Simulation summary

Calculations on CuCoGaF$_6$ (P-31c, trigonal) with r²SCAN+U yield a net magnetic moment μ of 0.00 μB/atom.
With r2SCAN meta-GGA, we obtain for Sc$_5$Hf$_2$Ta$_3$Os$_{10}$ (Immm, orthorhombic) a net magnetic moment μ of 0.00 μB/atom.
Calculations on BaAl$_2$O$_3$(TeO$_3$) (Pmn2$_1$, orthorhombic) with r2SCAN meta-GGA yield a net magnetic moment μ of 0.00 μB/atom.
Calculations on ZrAs (Fm-3m) with r2SCAN meta-GGA yield a net magnetic moment μ of 0.00 μB/atom.
Calculations on Cs$_2$TlCu$_2$Cl$_7$ (I4/mmm, tetragonal) with r²SCAN+rVV10 yield a net magnetic moment μ of 0.00 μB/atom.
Calculations on Cl8KUZn2 (R-3) with r²SCAN+U yield a net magnetic moment μ of 0.25 μB/atom.
Calculations on AgMn$_2$InTe$_4$ (I-42m, tetragonal) (+0.75% biaxial strain in the (001) plane) with r2SCAN meta-GGA yield a net magnetic moment μ of 0.00 μB/atom.
Calculations on Ra$_2$SiO$_4$ (C2/m, monoclinic) with r2SCAN meta-GGA yield a net magnetic moment μ of 0.00 μB/atom.
With r2SCAN meta-GGA, we obtain for Sr$_2$CoTeSe$_5$ (P1, triclinic) (remark: the magnetic order is undecided) a net magnetic moment μ of 0.09 μB/atom.
With r2SCAN meta-GGA, we obtain for ScMgNi5 (P4/nmm) (remark: the magnetic order is undecided) a net magnetic moment μ of 0.00 μB/atom.
With r2SCAN meta-GGA, we obtain for Ti2Cu12O (P-3) a net magnetic moment μ of 0.00 μB/atom.
Calculations on RaZrO3 (Pm-3m) with r2SCAN meta-GGA yield a net magnetic moment μ of 0.00 μB/atom.
With HSE06+D3, we obtain for c-BP a net magnetic moment μ of 0.00 μB/atom.
With OFR2, we obtain for MnFe$_4$PdNi$_2$ (Pmmm, orthorhombic) a net magnetic moment μ of 2.00 μB/atom.
With r²SCAN+rVV10, we obtain for Ni$_2$SbP (Pmmn, orthorhombic) a net magnetic moment μ of 0.00 μB/atom.
Calculations on Cd$_4$Te$_3$O$_{11}$(TeO$_3$) (P-1, triclinic) with HSE06 hybrid DFT yield a net magnetic moment μ of 0.00 μB/atom.
Calculations on Ce3Li4Se8U (R-3m) with r2SCAN meta-GGA yield a net magnetic moment μ of 0.38 μB/atom.
With r2SCAN meta-GGA, we obtain for BeV$_4$Se$_8$ (F-43m, cubic) a net magnetic moment μ of 0.46 μB/atom.
Calculations on Cu$_2$MnTiO$_6$ (P2/m, monoclinic) with r²SCAN+U (remark: the magnetic order is undecided) yield a net magnetic moment μ of 0.00 μB/atom.
With r2SCAN meta-GGA, we obtain for Pd$_2$CrSe$_4$ (P4$_1$22, tetragonal) a net magnetic moment μ of 0.00 μB/atom.
With r2SCAN meta-GGA, we obtain for NaAu4Ga2 (P21/c) a net magnetic moment μ of 0.00 μB/atom.
Calculations on MnGa$_4$O$_8$ (C2/m, monoclinic) with r²SCAN+U yield a net magnetic moment μ of 0.23 μB/atom.
With HSE06 hybrid DFT, we obtain for ZnNiO$_2$ (I4$_1$/amd, tetragonal) a net magnetic moment μ of 0.00 μB/atom.
With r2SCAN meta-GGA, we obtain for Si$_3$O$_6$At (C2/m, monoclinic) a net magnetic moment μ of 0.00 μB/atom.
Calculations on CuGa$_2$O$_3$(OH) (P2$_1$/m, monoclinic) with r²SCAN+D4 yield a net magnetic moment μ of 0.00 μB/atom.
With r²SCAN+rVV10, we obtain for Pu$_2$Br$_3$F (C2/m, monoclinic) a net magnetic moment μ of 2.00 μB/atom.
With LAK, we obtain for CrCd$_3$ (Pm-3m, cubic) (remark: not the ground state) a net magnetic moment μ of 1.00 μB/atom.
Calculations on Li$_2$PtO$_2$ (Immm, orthorhombic) with r2SCAN meta-GGA yield a net magnetic moment μ of 0.00 μB/atom.
With r2SCAN meta-GGA, we obtain for Co$_{21}$Ge$_2$B$_6$ (Fm-3m, cubic) a net magnetic moment μ of 0.85 μB/atom. Experimentally, it has a saturation moment per atom of 0.406 μB (tau (Cr23C6 type), per Co atom, extrapolated to 0 K and infinite field).
Calculations on Sc$_2$Co$_3$Ru (R-3m, rhombohedral) with r2SCAN meta-GGA yield a net magnetic moment μ of 0.74 μB/atom.
Calculations on Hf2TiCu2Zn5 (P4/mbm) with r2SCAN meta-GGA yield a net magnetic moment μ of 0.11 μB/atom.
With r²SCAN+rVV10, we obtain for rock-salt MgTe a net magnetic moment μ of 0.00 μB/atom.